r2SCAN+rVV10 predicts that parkerite (Ni₃Bi₂S₂) has a formation enthalpy of -0.34 eV per atom.
GGA-PBEsol gives RbTlZn2Bi2 in P-3m1 a formation enthalpy of -0.07 eV per atom.
PET-OMat-S (machine-learned potential) predicts that Co2GaGe in Fm-3m has a formation enthalpy of -0.16 eV per atom.
r²SCAN predicts that K₂Cu₂ThS₄ in C2/m has a formation enthalpy of -1.43 eV per atom.